{"compound": "sodium thallium molybdenum fluoride NaTl2MoF6", "space_group": "Fm-3m, No. 225", "method": "r2SCAN+U", "mean local plus induced spin moment per Mo atom [Bohr magnetons]": 3}
{"compound": "zinc iron tantalum oxide Zn2FeTaO6", "space_group": "P2_1/m, No. 11", "method": "DFT-r2SCAN", "mean local plus induced spin moment per Fe atom [Bohr magnetons]": 4.89}
{"compound": "platinum rhodium oxide PtRhO4", "space_group": "P2/m, No. 10", "method": "DFT-r2SCAN", "mean local plus induced spin moment per Rh atom [Bohr magnetons]": 0.99}
{"compound": "intermetallic CaFe2Ga9", "space_group": "P6/mmm, No. 191", "method": "DFT-r2SCAN", "mean local plus induced spin moment per Fe atom [Bohr magnetons]": 0.84}
{"compound": "barium scandium molybdenum oxide Ba2ScMoO6", "space_group": "I4/mmm, No. 139", "method": "r2SCAN+U", "mean local plus induced spin moment per Mo atom [Bohr magnetons]": 1}
{"compound": "ZrMnAl5", "space_group": "P4/mmm", "method": "DFT-r2SCAN", "mean local plus induced spin moment per Mn atom [Bohr magnetons]": 2.04}
{"compound": "ErCrTeO6", "space_group": "P-31c, No. 163", "method": "r2SCAN+U", "mean local plus induced spin moment per Cr atom [Bohr magnetons]": 3}
{"compound": "LiNiPO4", "space_group": "Cmcm, No. 63", "method": "r2SCAN+U", "mean local plus induced spin moment per Ni atom [Bohr magnetons]": 2}
{"compound": "C12H16CoN2O8", "space_group": "Imm2, No. 44", "method": "r2SCAN+rVV10", "mean local plus induced spin moment per Co atom [Bohr magnetons]": 3}